According to r²SCAN, trigonal AgTi3S6 [P-31m] has a ρ_calc of 3.76 g/cm³, an energy above the convex hull of competing phases of 2 meV atom⁻¹, a cohesion energy of 4.82 eV/atom and a DOS at the Fermi level of 0.44 per eV per atom.
According to r²SCAN, NiPd5 [P4/mmm] has a ρ_calc of 11.44 g/cm³, an energy above the convex hull of competing phases of 2 meV atom⁻¹, a cohesion energy of 4.21 eV/atom and a DOS at the Fermi level of 1.12 per eV per atom.
According to r²SCAN, tetragonal Nb5IrGa2 [I4/mmm] has a ρ_calc of 9.923 g/cm³, a mean nearest-neighbour distance of 2.790 angstrom, a unit-cell edge length a of 4.775 angstrom, a c of 11.69 angstrom and a mean Nb-site bond distance (CN = 14) of 2.983 angstrom.
According to r²SCAN, orthorhombic Sn4N [Cmmm] has a ρ_calc of 7.032 g/cm³, a mean nearest-neighbour distance of 2.386 angstrom, a unit-cell edge length a of 8.266 angstrom, a b lattice parameter of 8.442 angstrom, a c of 3.308 angstrom and an average distance from the Sn site to the atoms in its nearest-neighbour shell of 2.406 angstrom.
According to r²SCAN, tetragonal Co5WSi4 [P4/mmm] has a ρ_calc of 8.968 g/cm³, a mean nearest-neighbour distance of 2.367 angstrom, a unit-cell edge length a of 2.740 angstrom, a c of 14.57 angstrom and an average distance from the Co site to the atoms in its nearest-neighbour shell of 2.368 angstrom.
According to r²SCAN+rVV10, glassy Si–Al–Ca–O–N (18 at.% Si, 16.7 at.% Al, 9.2 at.% Ca, 28.1 at.% O and 28.1 at.% N) (remark: a learned potential made the glass) has a density d of 3.01 g/cm³.
At the r²SCAN level, tetragonal Ti7Mn8AlH2 [P4/mmm] shows a ρ_calc of 5.73 g/cm³, a cohesion energy of 3.91 eV/atom and a DOS at the Fermi level of 0.80 per eV per atom.
According to r²SCAN, tetragonal TiVSb4 [P4/mcc] (no spin) has a ρ_calc of 7.75 g/cm³, a cohesion energy of 3.46 eV/atom and a DOS at the Fermi level of 0.661 per eV per atom.
At the r²SCAN level, cubic ordered W0.75Mo0.25 [Fm-3m] shows a ρ_calc of 16.97 g/cm³, an energy above the convex hull of competing phases of 2 meV atom⁻¹, a cohesion energy of 7.39 eV/atom and a DOS at the Fermi level of 0.45 per eV per atom.
At the r²SCAN level, orthorhombic CaScGe [Pnma] shows a ρ_calc of 3.58 g/cm³, an energy above the convex hull of competing phases of 79 meV atom⁻¹, a cohesion energy of 4.03 eV/atom and a DOS at the Fermi level of 0.60 per eV per atom.
At the r²SCAN+rVV10 level, hexagonal Cs3OI [P63/mmc] shows a ρ_calc of 4.62 g/cm³, an energy above the convex hull of competing phases of -63 meV atom⁻¹ and a cohesion energy of 2.83 eV/atom.
At the r²SCAN+D4 level, hexagonal Pt6SbAsTe2 [P-6m2] shows a ρ_calc of 13.89 g/cm³, an energy above the convex hull of competing phases of 130 meV atom⁻¹ and a DOS at the Fermi level of 0.46 per eV per atom.
Experimentally, Ge2Bi2Te5 (trigonal, P-3m1) has a density of 7.244 g/cm³ (from X-ray cell). At the HSE level, Ge2Bi2Te5 [P1] (P1 order with 44% unlike pairs) shows a ρ_calc of 6.741 g/cm³, a mean nearest-neighbour distance of 2.862 angstrom, a unit-cell edge length a of 7.541 angstrom, a b lattice parameter of 7.604 angstrom and a c of 11.50 angstrom.
At the r²SCAN level, hexagonal La3Rh2In3 [P-62m] shows a ρ_calc of 7.82 g/cm³, an energy above the convex hull of competing phases of 75 meV atom⁻¹, a cohesion energy of 4.45 eV/atom and a DOS at the Fermi level of 0.67 per eV per atom.
Experiment gives BaZrO3 (cubic, Pm-3m) a density of 6.26 g/cm³ (theoretical (X-ray) density). According to r²SCAN, BaZrO3 [P63/mmc] has a ρ_calc of 5.94 g/cm³, an energy above the convex hull of competing phases of 66 meV atom⁻¹ and a cohesion energy of 6.77 eV/atom.
According to r²SCAN+U, ZnMnSi2O6 [P21/c] has a ρ_calc of 4.13 g/cm³ and an energy above the convex hull of competing phases of 20 meV atom⁻¹.
At the r²SCAN level, rhombohedral Sc2GeTe [R3m] shows a ρ_calc of 5.097 g/cm³, a mean nearest-neighbour distance of 2.794 angstrom, a unit-cell edge length a of 4.005 angstrom, a c of 20.41 angstrom and a shortest interatomic distance involving Sc of 2.705 angstrom.
At the r²SCAN level, tetragonal ScNb2O6 [P42/mnm] shows a ρ_calc of 5.07 g/cm³, an energy above the convex hull of competing phases of 49 meV atom⁻¹, a cohesion energy of 6.89 eV/atom and a DOS at the Fermi level of 0.19 per eV per atom.
According to r²SCAN+U, orthorhombic NiFeSiO4 [Pnma] has a ρ_calc of 4.61 g/cm³ and an energy above the convex hull of competing phases of -3 meV atom⁻¹.
According to r²SCAN, melt-quenched amorphous FeGeB (atomic ratio Fe:Ge:B = 71:6:23) (remark: a learned potential made the glass) has a density d of 7.32 g/cm³.
At the r²SCAN+rVV10 level, amorphous Hf50Y26Si24 oxide (remark: a learned potential made the glass) shows a density d of 6.73 g/cm³.
According to r²SCAN, tetragonal NaGaGeSe4 [I-4] has a ρ_calc of 4.082 g/cm³, a mean nearest-neighbour distance of 2.450 angstrom, a unit-cell edge length a of 6.502 angstrom, a c of 9.262 angstrom and an avg. distance from Se to its 2 NNs of 2.391 angstrom.
At the r²SCAN level, tetragonal ScCo2Pt [I4/mmm] shows a ρ_calc of 10.33 g/cm³, an energy above the convex hull of competing phases of 271 meV atom⁻¹, a cohesion energy of 5.18 eV/atom and a DOS at the Fermi level of 0.49 per eV per atom.
At the optB86b-vdW level, rhombohedral AuGa2Te4 [R-3m] shows a ρ_calc of 6.98 g/cm³, an energy above the convex hull of competing phases of 109 meV atom⁻¹ and a DOS at the Fermi level of 0.71 per eV per atom.
At the r²SCAN+U level, brownmillerite Sr2Co2O5 [Pnma] shows a ρ_calc of 5.17 g/cm³ and an energy above the convex hull of competing phases of 1 meV atom⁻¹.
Measurements on MgO (Fm-3m) find a density of 3.5 g/cm³ (pore-free) and a cohesive energy of 1000 kJ/mol (not a direct heat of vaporisation). At the r²SCAN level, MgO [Fm-3m] shows a ρ_calc of 3.63 g/cm³, an energy above the convex hull of competing phases of -1584 meV atom⁻¹ and a cohesion energy of 5.26 eV/atom.
According to r²SCAN, Na3AuO [Pm-3m] (+3% biaxial strain in the (001) plane) has a ρ_calc of 4.800 g/cm³, a mean nearest-neighbour distance of 2.475 angstrom, a shortest O–neighbor distance in the first coordination shell of 2.237 angstrom, a maximum distance from O to its first-shell neighbors of 2.335 angstrom and a strain perpendicular to the (001) plane of -1.351 %.
According to r²SCAN, cubic perovskite SrNiO3 has a ρ_calc of 5.89 g/cm³, an energy above the convex hull of competing phases of 211 meV atom⁻¹, a cohesion energy of 4.74 eV/atom and a DOS at the Fermi level of 0.84 per eV per atom.
According to r²SCAN+rVV10, Ga2O2(SeO3) [C2/m] has a ρ_calc of 5.23 g/cm³, an energy above the convex hull of competing phases of 33 meV atom⁻¹ and a cohesion energy of 4.48 eV/atom.
At the r²SCAN+rVV10 level, glassy Si–O–Pb (25 at.% Si, 62.5 at.% O and 12.5 at.% Pb) (remark: a learned potential made the glass) shows a density d of 4.50 g/cm³.
At the r²SCAN level, monoclinic YBeGaO4 [P21/m] (no spin) shows a ρ_calc of 5.32 g/cm³ and a cohesion energy of 6.02 eV/atom.
At the GGA-PBEsol level, cubic EuMg2La [Fm-3m] shows a ρ_calc of 4.685 g/cm³, a mean nearest-neighbour distance of 3.393 angstrom, a unit-cell edge length a of 7.837 angstrom and a mean Eu-site bond distance (CN = 8) of 3.393 angstrom.